Simulation summary

According to r²SCAN, stannite HgCu$_{2}$SiTe$_{4}$ (#121) has a softest optical mode frequency at q = 0 (negative if unstable) of 36.70 cm^-1, a mean linear expansion coefficient α at 300 K of 10.08 ×10⁻⁶ K⁻¹, an overall Grueneisen parameter (T = 300 K) of 1.147, a constant-pressure heat capacity (Cp) at 300 K of 192.40 J/(mol K) and a standard entropy at 298.15 K of 335.52 J/(mol K).

According to PBEsol+DMFT, Cu$_{3}$RuTi$_{4}$ (#99) has an electronic heat capacity coefficient of 19.448 mJ/(mol K²).

According to r²SCAN, PdCuAsS$_{2}$ (#36) has a convex hull distance ΔE$_{hull}$ of 0.0 meV per atom, a cohesive energy per atom of 3.73 eV per atom, a N(E$_{F}$) of 0.29 per eV per atom, a Sommerfeld constant without mass enhancement of 3.40 mJ/(mol K²) and a calculated density of 5.82 g cm⁻³.

According to PBEsol+DMFT, Cu$_{5}$Ti$_{3}$ (#123) has an electronic heat capacity coefficient of 29.280 mJ/(mol K²).

At the r²SCAN level, TaLa$_{6}$O$_{12}$ (#148) shows a phonon entropy at 50 K of 42 J/(mol K), a phonon entropy at 100 K of 142 J/(mol K), a phonon entropy at 200 K of 338 J/(mol K), a phonon entropy at 298 K of 490 J/(mol K), a phonon entropy at 600 K of 794 J/(mol K) and a phonon entropy at 1000 K of 1030 J/(mol K).

According to PBEsol+DMFT, W$_{2}$VTa (#44) has an electronic heat capacity coefficient of 8.388 mJ/(mol K²).

At the PBEsol+DMFT level, WMoSi$_{2}$C$_{4}$ (#156) shows an electronic heat capacity coefficient of 8.080 mJ/(mol K²).

According to PBEsol+DMFT, GaNb$_{4}$S$_{8}$ (#216) has an electronic heat capacity coefficient of 17.61 mJ/(mol K²).